First-principles data

- Hf2CoRh (P4/mmm): r2SCAN distance to the convex hull 25 meV/atom, crystal binding energy relative to isolated atoms 6.38 eV/atom, electronic density of states at the Fermi level N(EF) 0.60 per eV per atom, unrenormalized Sommerfeld coefficient γ0 5.64 mJ/(mol K²), crystallographic density Dx 12.98 g/cm³, ΔEf with SOC -0.662 eV/atom
- NaMn2S4 (P2/m): r2SCAN distance to the convex hull 19 meV/atom, crystal binding energy relative to isolated atoms 3.74 eV/atom, electronic density of states at the Fermi level N(EF) 0.46 per eV per atom, unrenormalized Sommerfeld coefficient γ0 7.56 mJ/(mol K²), crystallographic density Dx 3.10 g/cm³